First-principles data

When Cr2 K1 O6 Sb1 [P6322] is calculated with r²SCAN, the cell volume (20 atoms) is 303.0 Å³.

We ran PET-OMat-S (machine-learned potential) on rock-salt SnTe [Fm-3m] and found that its unit cell volume is 262.7 Å³ and its number of atoms in the cell is 8.

We ran r²SCAN on As1 Pd5 Sn1 [P4/mmm] and found that its volume of the conventional unit cell (Z = 1) is 113.8 Å³ and its volume per atom is 16.26 Å³.

When elemental selenium [Pm-3m] is calculated with GGA-PBEsol, the unit cell volume (1 atom) is 21.64 Å³ and the volume per atom is 21.64 Å³.

We ran r²SCAN on TaNS [R-3m] and found that its unit cell volume (hexagonal axes) is 289.8 Å³, its number of formula units Z is 6 and its volume per atom is 16.10 Å³.

When Cd2 Ga1 N2 Zr4 [R3m] is calculated with r²SCAN, the conventional cell volume (hexagonal axes) is 1873 Å³, the number of atoms in the cell is 108 and the volume per atom is 17.34 Å³.

When Li1 O2 Si1 Ti2 [P63/mmc] is calculated with r²SCAN, the volume of the conventional unit cell (12 atoms) is 129.7 Å³.

When Pt7 V1 Zn1 [Imm2] is calculated with HISS, the volume of the unit cell (18 atoms) is 261.9 Å³.

When ordered Sn0.25Ge0.5Si0.25O2 [Pmmm] is calculated with rigid-ion Morse (force field), the volume of the unit cell is 116.9 Å³ and the number of atoms in the cell is 12.

When ordered In0.5Al0.5As0.25Sb0.75 [P1] is calculated with r²SCAN, the unit-cell volume (8 atoms) is 243.1 Å³.

We ran HSE on Mg2 O6 Sb1 Sc1 [R3] and found that its volume of the unit cell (hexagonal axes, Z = 3) is 327.9 Å³.

We ran rev-vdW-DF2 on As1 P2 Se1 Y4 [P2/m] and found that its cell volume V (8 atoms) is 186.4 Å³.

When Be2 N3 P1 [Cmc21] is calculated with r²SCAN+D3(BJ)-ATM, the unit cell volume (24 atoms) is 186.0 Å³.

We ran r²SCAN on Al3 La4 Si1 [Pmm2] and found that its unit cell volume is 230.6 Å³ and its number of atoms in the cell is 8.

When Al5 Sr2 Zn3 [P-4m2] is calculated with r²SCAN+rVV10, the unit-cell volume (Z = 1) is 208.1 Å³.

We ran r²SCAN+rVV10 on F1 Ga1 O1 [Pmmn] and found that its volume of the unit cell (6 atoms) is 63.78 Å³.

When potassium hexafluorotechnetate(IV) [P-3m1] is calculated with GGA-PBEsol, the cell volume V is 131.9 Å³ and the number of formula units Z is 1.

We ran r²SCAN on N6 Sc1 Ta3 [P21/m] and found that its volume of the unit cell (Z = 2) is 218.4 Å³ and its volume per atom is 10.92 Å³.

We ran GGA-PBE on BaCO3 [Pnma] and found that its unit-cell volume (20 atoms) is 348.6 Å³ and its volume per atom is 17.43 Å³.

When Ir5 Nb1 V2 [Amm2] is calculated with PET-OMat-S (machine-learned potential), the cell volume is 233.7 Å³, the number of atoms in the cell is 16 and the volume per atom is 14.60 Å³.

We ran r²SCAN on Be1 Cd1 Hg1 S3 [Cm] and found that its volume of the conventional unit cell is 260.4 Å³ and its number of formula units Z is 2.

We ran r²SCAN on tetrachlorosilane [Pbcn] and found that its conventional cell volume (Z = 4) is 620.2 Å³.

When Ga7 In2 Lu3 O18 [Cm] is calculated with r²SCAN, the conventional cell volume is 738.0 Å³, the number of atoms in the cell is 60 and the volume per atom is 12.30 Å³.

When gray tin (elemental tin) is calculated with GFN1-xTB (tight binding), the unit-cell volume is 275.4 Å³ and the number of atoms in the cell is 8.